Computed values

MnNi₅ (Cmmm)
functional: PBEsol+DMFT at 600 K with a fixed double counting, paramagnetic
DMFT gap in the paramagnetic phase: 0.0 eV
largest unscreened (instantaneous) local moment along one axis within DMFT: 3.64 μB
maximum persistent local magnetic moment along one axis in the paramagnetic state (DMFT): 3.46 μB

MnCo (P4/mmm), double counting: fixed, bands: pbesol, kelvin: 600
functional: PBEsol+DMFT at 600 K with a fixed double counting, paramagnetic
DMFT gap in the paramagnetic phase: 0.0 eV
DMFT mass renormalization: 2.39
DMFT electronic specific heat coefficient per formula unit: 22.0 mJ/(mol K²)
maximum persistent local magnetic moment along one axis in the paramagnetic state (DMFT): 1.24 μB
largest unscreened (instantaneous) local moment along one axis within DMFT: 2.37 μB

Sc₂V₂C₃ (P4/mmm), double counting: fixed, bands: r2scan, kelvin: 600
functional: r2SCAN+DMFT at 600 K with a fixed double counting, paramagnetic
DMFT gap in the paramagnetic phase: 0.0 eV
DMFT mass renormalization: 1.20
long-lived local magnetic moment (DMFT): 0.20 μB
instantaneous local moment from dynamical mean-field theory: 1.814 μB

FePt₂Cu (P4/mmm), double counting: fixed, kelvin: 600
functional: PBEsol+DMFT at 600 K with a fixed double counting, paramagnetic
DMFT gap in the paramagnetic phase: 0.0 eV
maximum persistent local magnetic moment along one axis in the paramagnetic state (DMFT): 2.90 μB
largest unscreened (instantaneous) local moment along one axis within DMFT: 3.00 μB

BaNi₂Pd₃ (P6/mmm), double counting: fixed, kelvin: 600
functional: PBEsol+DMFT at 600 K with a fixed double counting, paramagnetic
DMFT gap in the paramagnetic phase: 0.0 eV
maximum persistent local magnetic moment along one axis in the paramagnetic state (DMFT): 0.90 μB
largest unscreened (instantaneous) local moment along one axis within DMFT: 1.05 μB

W2Mo2Fe3 (P6/mmm), j: 0.4, double counting: fixed, bands: pbesol, kelvin: 600
functional: PBEsol+DMFT at 600 K with J = 0.4 eV and a fixed double counting, paramagnetic
DMFT gap in the paramagnetic phase: 0.0 eV
DMFT mass renormalization: 1.46
DMFT electronic specific heat coefficient per formula unit: 41.2 mJ/(mol K²)
maximum persistent local magnetic moment along one axis in the paramagnetic state (DMFT): 0.38 μB
largest unscreened (instantaneous) local moment along one axis within DMFT: 1.71 μB

Co₅NiPt₂ (P4/mmm), double counting: fixed, bands: r2scan, kelvin: 600
functional: r2SCAN+DMFT at 600 K with a fixed double counting, paramagnetic
DMFT gap in the paramagnetic phase: 0.0 eV
maximum persistent local magnetic moment along one axis in the paramagnetic state (DMFT): 0.80 μB
largest unscreened (instantaneous) local moment along one axis within DMFT: 1.62 μB

Li₆OsN₄ (P4₂/nmc), u: 4.2, double counting: following, bands: pbesol, kelvin: 600
functional: PBEsol+DMFT at 600 K with U = 4.2 eV, paramagnetic
DMFT gap in the paramagnetic phase: 0.0 eV
DMFT mass renormalization: 1.19
DMFT electronic specific heat coefficient per formula unit: 6.7 mJ/(mol K²)
maximum persistent local magnetic moment along one axis in the paramagnetic state (DMFT): 0.29 μB
largest unscreened (instantaneous) local moment along one axis within DMFT: 1.608 μB